First-principles data

When cubic ordered Mg0.125Cd0.875Te (space group #216) is calculated with r2SCAN meta-GGA, the rate of change of band-gap energy with temperature at 300 K is -0.37 meV/K, the zero-point renormalization of the band gap is -54 meV, the band-gap renormalisation ΔE_g at T = 300 K is -141 meV, the change in band gap from 0 to 300 K is -87 meV and the isotropic average of the electronic dielectric tensor is 7.10. We ran r2SCAN meta-GGA on rhombohedral BaZr(BO3)2 (space group #148) and found that its electron-phonon contribution to the band gap temperature coefficient at 300 K (fixed lattice) is -1.68 meV/K, its electron-phonon zero-point renormalization of the band gap (fixed lattice) is -682 meV and its constant-volume vibrational band-gap renormalisation at 300 K is -1075 meV. We ran r2SCAN meta-GGA on tetragonal Sc2WO6 (space group #136) and found that its electron-phonon contribution to the band gap temperature coefficient at 300 K (fixed lattice) is -0.30 meV/K, its electron-phonon zero-point renormalization of the band gap (fixed lattice) is -499 meV and its constant-volume vibrational band-gap renormalisation at 300 K is -536 meV. When triclinic AgCu3In4Te8 (space group #1) is calculated with r2SCAN meta-GGA, the thermal-expansion term (dE_g/dT)_TE at 300 K is -0.10 meV/K, the implicit (lattice dilation) part of the zero-point bandgap correction is -13 meV and the band gap shift at 300 K due to zero-point and thermal lattice expansion is -30 meV. We ran r2SCAN meta-GGA on tetragonal CuGa3As2Te2 (space group #115) and found that its electron-phonon contribution to the band gap temperature coefficient at 300 K (fixed lattice) is -0.14 meV/K, its electron-phonon zero-point renormalization of the band gap (fixed lattice) is -18 meV and its constant-volume vibrational band-gap renormalisation at 300 K is -49 meV. When tetragonal ordered MgSn0.5Si0.5P2 (space group #82) is calculated with r2SCAN meta-GGA, the rate of change of band-gap energy with temperature at 300 K is -0.43 meV/K, the zero-point renormalization of the band gap is -87 meV, the band-gap renormalisation ΔE_g at T = 300 K is -175 meV, the change in band gap from 0 to 300 K is -88 meV and the isotropic average of the electronic dielectric tensor is 8.00.